Task: estimate the r2SCAN meta-GGA result for cubic silver tantalate (Im-3, #204).
Answer: calculated density 9.22 g cm⁻³, energy relative to the most stable decomposition products 0 meV atom⁻¹ and cohesive energy E$_{c}$ 6.10 eV per atom
In the lab, AgTaO3 (perovskite type) shows a density of 9.244 g/cm³ (X-ray cell volume).